{"compound": "red lead (Pb3O4)", "system": "Tl_Pb defect (3-fold site), substitution level 1/12", "method": "N12", "remark": "doubtful: it includes the strain energy of another functional's geometry", "substitution energy [eV]": 1.84}